Formula  Symmetry  Theory  Result
Sc<sub>2</sub>CoZn  Cmcm, No. 63  DFT-r2SCAN  convex hull distance ΔE<sub>hull</sub> 35 meV/atom; E<sub>coh</sub> 3.91 eV/atom; DOS at the Fermi level 0.49 per eV per atom; γ<sub>band</sub> 4.60 mJ/(mol K²); ρ 5.18 g/cm3
Rh<sub>4</sub>AgZnGa<sub>2</sub>  P4/mmm, No. 123  DFT-r2SCAN  convex hull distance ΔE<sub>hull</sub> 112 meV/atom; E<sub>coh</sub> 4.40 eV/atom; DOS at the Fermi level 0.51 per eV per atom; γ<sub>band</sub> 9.68 mJ/(mol K²); ρ 10.78 g/cm3
LaIrGe  I4<sub>1</sub>md, No. 109  r2SCAN, harmonic, at constant volume  r²SCAN-calculated harmonic lattice heat capacity C<sub>v</sub> at 298 K 72.3 J/(mol K)
Hf2Pd8P  Immm  DFT-r2SCAN  convex hull distance ΔE<sub>hull</sub> 63 meV/atom; E<sub>coh</sub> 5.18 eV/atom; DOS at the Fermi level 0.25 per eV per atom; γ<sub>band</sub> 6.4 mJ/(mol K²); ρ 11.81 g/cm3; formation energy with SOC -0.731 eV/atom